First-principles data

r²SCAN+rVV10 predicts that Tl2MgSe2 (space group R-3m) has a net magnetic moment of 0.00 μB/formula unit.
DFT-r2SCAN predicts that MnCr$_{2}$Se$_{4}$ (space group Fd-3m) has a net moment of 11.00 μB/formula unit.
DFT-r2SCAN predicts that Ca$_{3}$Sn$_{2}$O$_{7}$ (space group Cmc2$_{1}$) has a net magnetic moment of 0.00 μB per formula unit.
r²SCAN0 gives Y$_{3}$InO$_{6}$ (space group R-3) a magnetic moment of 0.00 μB per formula unit.
revPBE gives CsGdZnTe$_{3}$ (space group Cmcm) (remark: in its own antiferromagnetic order) a magnetic moment of 0.00 μB/formula unit.
DFT-PBE predicts that Fe$_{2}$Co$_{3}$ (space group I4/mmm) has a magnetic moment per formula unit of 10.55 μB.
r²SCAN+rVV10 gives Sr2MnWO6 (space group I4/m) (remark: not the ground state) a net magnetic moment of 5.0 μB/formula unit.
DFT-r2SCAN predicts that VNi (space group I4$_{1}$/amd) has a magnetic moment per formula unit of 1.57 μB.
r²SCAN+U predicts that ZnNiAs$_{2}$O$_{7}$ (space group P2$_{1}$/c) has a magnetic moment of 0.00 μB per formula unit.
r²SCAN+rVV10 gives C$_{8}$H$_{20}$Cl$_{4}$O$_{6}$Tc (space group Fdd2) a net magnetic moment of 3.00 μB/formula unit.
DFT-r2SCAN gives Ba3MgRu2O9 (space group P63/mmc) a total spin moment per formula unit of 0.00 μB.
DFT-r2SCAN gives Sc$_{2}$Ni$_{2}$Hg (space group Cmmm) a total spin moment per formula unit of 0.00 μB.
DFT-r2SCAN predicts that Rb$_{2}$LiAlF$_{6}$ (space group R-3m) has a magnetic moment of 0.00 μB per formula unit.
DFT-r2SCAN gives YAuS$_{2}$ (space group P-42$_{1}$m) a magnetic moment of 0.00 μB per formula unit.
DFT-r2SCAN gives stannite copper manganese tin selenide (remark: other calculations of this phase find no net moment) a total magnetic moment per formula unit of 4.96 μB.
PBEsol+SOC gives CrCuTe4 (space group P2/m) (remark: other calculations of this phase find no net moment) a magnetic moment of 2.69 μB/formula unit.
DFT-r2SCAN predicts that Ca$_{3}$MoRe$_{4}$O$_{20}$ (space group Cc) has a magnetic moment per formula unit of 0.00 μB.
DFT-r2SCAN predicts that Ra$_{3}$PbO$_{5}$ (space group I4/mcm) has a net moment per formula unit of 0.00 μB.
DFT-PBE predicts that witherite (barium carbonate) (space group Pnma) has a total magnetization per formula unit of 0.00 μB.
DFT-r2SCAN gives Mg$_{6}$GaO$_{8}$ (space group Fm-3m) a total magnetic moment per formula unit of 1.00 μB.
DFT-PBE predicts that Nb$_{3}$Co$_{4}$Sb$_{4}$ (space group P-43m) has a net moment of 0.92 μB/formula unit.
DFT-r2SCAN gives YNiH$_{6}$ (space group R-3m) a total spin moment of 0.00 μB per formula unit.
DFT-PBEsol predicts that PdCoPt$_{3}$Ni$_{3}$ (space group P-4m2) (remark: another spin order may be lower) has a magnetic moment per formula unit of 5.56 μB.
DFT-r2SCAN predicts that U$_{3}$Pd$_{2}$Ga$_{9}$ (space group Immm) has a total spin moment per formula unit of 0.00 μB.